When RbEu(SO₄)₂ (C2/c, #15) is calculated with DFT (r2SCAN), the mean on site force constant (Rb) is 29 N/m, the mean on site force constant (Eu) is 182 N/m, the mean on site force constant (S) is 1193 N/m and the mean on site force constant (O) is 352 N/m.